DFT results

tetragonal BaPtTe [I41md]
functional: DFT (PBEsol)
density of states within about 0.2 eV of the Fermi level: 0.084 states/eV per atom
shear modulus (Hill average): 24.59 GPa
Young's modulus (Hill average): 65.91 GPa
elastic constant C11: 104.4 GPa
elastic constant C12: 35.19 GPa
elastic constant C13: 54.38 GPa

hexagonal NbTiGe [P-62m]
functional: r2SCAN meta-GGA
remark: doubtful: the average over energy may be far from the value at the Fermi level itself, and can even change the other way
density of states within about 0.2 eV of the Fermi level: 0.682 states/eV per atom

monoclinic SnSbTe3 [P21/m], free-standing 2D crystal, thickness of 2 layers
functional: rVV10
density of states within about 0.2 eV of the Fermi level: 0.570 states/eV per atom

cubic BaFeO3, -1.2% [111] uniaxial strain
functional: DFT (PBEsol)
density of states within about 0.2 eV of the Fermi level: 0.230 states/eV per atom
spin polarisation near the Fermi level: -22.19 %
largest spin moment on one atom: 2.826 μB
energy relative to the unstrained cell: 1.784 meV/atom
uniaxial stress, positive in tension: -3.571 GPa